Calculated properties

- Cs2LiInCl6 [Fm-3m, No. 225]: WC volume of the conventional unit cell (Z = 4) 1089 Å³, volume per atom 27.22 Å³